Simulation summary

| compound | space group | functional | conventional cell volume [Å³] | number of formula units Z |
|---|---|---|---|---|
| Li₂HgSiTe₄ | I4̄2m | DFT-PBEsol | 474.2 | 2 |